Simulation summary

Compound  Space group  System  Theory  Remark  Result
orthorhombic Dy3Ag4Sn4  Immm, No. 71  -  r2SCAN  -  minimum swap energy ΔE_swap over pairs of unlike atoms 1.41 eV
Rb2KFeF6  Fm-3m  (100) surface, ending in half a plane of Rb over F  r²SCAN+U  -  surface energy per unit area 0.38 J/m²
cubic Nb2Ru6B  Fm-3m, No. 225  -  rVV10  -  volume 14.2 Å3/atom
L12 TiIr3  Pm-3m  -  r2SCAN  -  superconducting critical temperature T_c at μ* = 0.10 1.2 K; superconducting critical temperature T_c at μ* = 0.16 0.21 K
monoclinic NaAgZn2F6  C2/c, No. 15  -  r2SCAN  -  principal EFG component V_zz at the Na site -0.80 ×10²¹ V/m²; η of the EFG at Na 0.92; Na quadrupolar coupling magnitude 2.00 MHz; highest-frequency Na NQR line 1.13 MHz; principal EFG component V_zz at the Ag site 3.61 ×10²¹ V/m²; η of the EFG at Ag 0.91
WMo3S2Te6  Cm  neutral Te vacancy (site 3 of 6), 24-atom cell, from the pure elements  PBEsol  doubtful: it includes the strain energy of another functional's geometry  formation enthalpy 2.90 eV
hexagonal vanadium digermanide  P6222, No. 180  under biaxial strain of +3.6% in the (11-20) plane  PBEsol+DMFT  -  largest long-lived d-shell local moment in the paramagnetic state 0.419 Bohr magnetons; max. d-shell μ_inst 1.965 Bohr magnetons; quasiparticle mass enhancement factor m*/m_b 1.363
Na4Pb  I4/m  -  r2SCAN  -  absorption cross section per unit volume of a small sphere in water from 400 to 700 nm 23 μm²/μm³; absorption cross section per unit volume of a small sphere in water from 700 to 1350 nm 5.3 μm²/μm³
Nb2O3  Pbcn  -  r2SCAN  -  net magnetization 0.00 μ_B/atom
orthorhombic Ta6W5Al  Immm, No. 71  -  MACE-MPA-0 (machine-learned potential)  without LO-TO splitting  highest-frequency Γ mode without LO–TO splitting 271 cm-1
tetragonal ordered Sn0.75Ge0.25  P-4m2, No. 115  at a temperature of 600 K  r2SCAN  -  50% quantile of the κ_L-weighted phonon frequency distribution 34 cm-1; 90% quantile of the κ_L-weighted phonon frequency distribution 80 cm-1
monoclinic Cr2HfTaC2N2  C2/m, No. 12  -  SevenNet-0 (machine-learned potential)  -  polycrystalline shear modulus in the Voigt-Reuss-Hill approximation 75.04 GPa; E_VRH 199.9 GPa; Poisson's ratio from the Hill-averaged bulk and shear moduli 0.332; longitudinal wave velocity of the polycrystalline aggregate 5.293 km s⁻¹; polycrystalline transverse sound velocity 2.657 km s⁻¹; Debye temperature from elastic wave velocities 410.9 K
monoclinic Pb3Te2I2  C2/m, No. 12  -  r²SCAN shifted to the HSE06 gap+SOC  -  calculated absorption onset relative to the band gap 0.07 eV; energy at which direct absorption first reaches 10 per micrometre 1.61 eV; α_dir(589 nm) 48 per μm; ideal solar cell efficiency η (thickness L = 0.5 μm, direct absorption) 23.9 %
monoclinic Sr2FeF6  P21/c, No. 14  -  r²SCAN+U  -  G 21.5 GPa; elastic modulus (E) 55.6 GPa; lateral contraction ratio ν 0.29; mass per unit volume 4.24 g cm⁻³; incompressibility K 39.2 GPa; universal anisotropy 1.2
orthorhombic Ca2Pd3Sn4  Cmce, No. 64  -  r2SCAN  -  Fermi-level DOS projected onto Ca 3d orbitals (per eV per Ca atom) 0.38; Fermi-level DOS projected onto Pd 4d orbitals (per eV per Pd atom) 0.21; Fermi-level DOS projected onto Sn 5s orbitals (per eV per Sn atom) 0.053; Fermi-level DOS projected onto Sn 5p orbitals (per eV per Sn atom) 0.44
orthorhombic ScZrNO2  Imma, No. 74  -  r2SCAN  -  formation energy per atom -2.86 eV atom⁻¹
rhombohedral PtNiGe2Si2  R-3m, No. 166  +1.2% strain applied along the [0001] axis  optPBE-vdW  -  calculated energy gap 0.00 eV
non-crystalline Se-As-Sb (31 at.% As and 31 at.% Sb, balance Se)  -  -  r²SCAN with HSE06's shift  a learned potential made the glass  index of refraction at 1550 nm 3.957
monoclinic K3Mn2O8  C2/m, No. 12  -  r²SCAN+U  -  Mn–O nearest-neighbor distance 1.61 Å; K–O nearest-neighbor distance 2.71 Å
Au2S  Pn-3m  Au 4f core level, reference: gold, in space group 225  r2SCAN  -  BE relative to the VBM 83.28 eV; core-level binding energy shift -0.72 eV; initial-state contribution to the core-level shift -1.62 eV; BE shift due to core-hole screening 0.91 eV
orthorhombic Cs5PmO4  Pmmn, No. 59  -  r²SCAN+rVV10 shifted to the HSE06 gap  -  refractive index in the long-wavelength limit 1.83; clamped-ion dielectric permittivity ε(∞) 3.34; index of refraction at 589 nm 1.88; optical birefringence (λ → ∞) 0.032; birefringence Δn at 589 nm 0.041; Abbe number V_d 23
Ga on top of InGaAs2(110)  -  -  r²SCAN with HSE06 band edges  this method failed a lab check: a barrier's change between two contacts on one III–V crystal; this method failed a lab check: a barrier's change between two nitrides or other such compounds on Si or Ge  Φ_Bn 0.137 eV; Φ_Bp 0.382 eV
triclinic NpBr4Cl2  P-1, No. 2  -  r²SCAN+rVV10  -  convex hull distance ΔE_hull 71 meV atom⁻¹; cohesive energy E_c 3.20 eV atom⁻¹; mass per unit volume 4.68 g cm⁻³; formation energy with SOC -1.313 eV atom⁻¹
rhombohedral W2NiAl3  R-3m, No. 166  -4.5% strain applied along the [0001] axis  EAM (force field)  doubtful: it relaxed to a cell whose proportions differ from the given one's by over 8%  minimum optical phonon frequency ω_min at the Γ point (imaginary modes negative) 52.82 cm-1